Crystal & Method & Density of states within about 0.2 eV of the Fermi level [states/eV per atom] & Drude plasma energy (mean over directions) [eV] & Resistivity times mean free path, ρλ (mean over directions) [10⁻¹⁶ Ω m²] \\
\hline
cubic Laves phase SrRh2 & DFT (r2SCAN) & 1.047 & 4.484 & 9.454 \\